First-principles data

Crystal & Space group & Theory & Unit-cell volume [Å³] & Number of atoms in the cell \\
\hline
Nb2Se5 & C2/c & r2SCAN meta-GGA & 703.1 & 28 \\
Hf4O2AsTe & P-6m2 & r2SCAN meta-GGA & 131.8 & 8 \\